Calculated properties

* AuInO2 in R-3m, rhombohedral, evaluated at temperature T = 600 K: r2SCAN lattice thermal conductivity within one 100 nm grain (a) 6.0 W/(m K), lattice thermal conductivity within one 100 nm grain (b) 6.0 W/(m K), lattice thermal conductivity within one 100 nm grain (c) 9.1 W/(m K)
* orthorhombic GeS in Pnma, orthorhombic, germanium-site samarium: HSE06 (remark: further charges may be stable; 4f levels left out) transition level above valence band (+1/0) 1.66 eV, transition level below conduction band (+1/0) 0.03 eV
* Cu2PdO3 in Cccm: r2SCAN+U+rVV10 calculated band gap 1.33 eV
* Sc5Pd6Zn in Immm, orthorhombic: r2SCAN states at the Fermi level per eV per atom of its element (Sc 3d) 0.63, states at the Fermi level per eV per atom of its element (Pd 4d) 0.17, states at the Fermi level per eV per atom of its element (Zn 3d) 0.006
* Ca2SnS4 in Pnma, orthorhombic: r2SCAN density 2.90 g/cm³, energy above competing phases 1 meV/atom, cohesive energy 4.35 eV/atom [lab value: density 2.9256 g/cm³ (orthorhombic, calculated from X-ray cell)]
* BaIr2B2 in Fddd, orthorhombic: PBEsol lowest optical phonon at the zone centre (negative if imaginary) 86.91 cm⁻¹, electron-phonon coupling constant λ 0.240, electrons' mean free path at 300 K 9.828 nm
* Nb2NiRh in I4/mmm, tetragonal: r2SCAN resistivity times mean free path along worst axis 7.54 ×10⁻¹⁶ Ω m²
* Ge2Te3 in C2: r2SCAN bulk modulus 11 GPa
* MgZnAsI in R-3m, temperature: 900, bands: hse06, carriers: electrons, doping: 19: AMSET without the carriers' screening of phonons (r2SCAN's bands fitted to HSE06's, with spin-orbit coupling) rate at which polar phonons scatter electrons in the pure crystal at 900 K 283.0 per ps, Seebeck coefficient with 10¹⁹ electrons per cm³ at 900 K by AMSET -487 μV/K
* spinel Co3O4, evaluated at temperature T = 300 K: r2SCAN+U lattice thermal conductivity 70 W/(m K), isotopically pure lattice thermal conductivity 70 W/(m K), lattice thermal conductivity in 100 nm grains 26 W/(m K), lattice thermal diffusivity 23 mm²/s, isochoric heat capacity 3.04 MJ/(m³ K), heat capacity weighted anharmonic linewidth percent of frequency 0.32 [lab value: thermal conductivity 12.8 W/(m K)]
* Ca3Pd8Ag in R3m, rhombohedral: r2SCAN field gradient Vzz (Ag) -0.93 ×10²¹ V/m², field gradient's asymmetry (Ag) 0.00
* InCuAl2O4 in P-6m2, hexagonal: MACE-MPA-0 (machine-learned potential) (remark: without LO-TO splitting) top optical phonon 723 cm⁻¹
* corundum-type V2O3 in R-3c, P substituting for O, 1 in 24: HSE12s net spin moment of the cell 31 μB, largest spin moment on one atom 1.693 μB
* ScMg2Ni in Cmcm, orthorhombic: r2SCAN unscreened plasma energy of free electrons 4.31 eV, least unscreened plasma energy over polarisations 4.01 eV, lowest plasmon 12.15 eV, plasmonic quality −ε1/ε2 at 633 nm 0.28, sunlight absorbed by an opaque piece 35 %, daylight through a 10 nm film 24 %
* Y2MoC2 in P42/mnm, tetragonal: r2SCAN volume 16.3 Å³ per atom
* BaCaAu2As2 in P-3m1, trigonal: PET-OMat-S (machine-learned potential) bulk modulus 57 GPa